Within DFT-r2SCAN, ordered In0.2Al0.8P (space group I-4m2, no. 119) is found to have a lowest optical phonon at the zone centre (negative if imaginary) of 73.91 cm⁻¹, a mean electronic relative permittivity of 7.710 and a long-wavelength refractive index (mean over directions) of 2.777.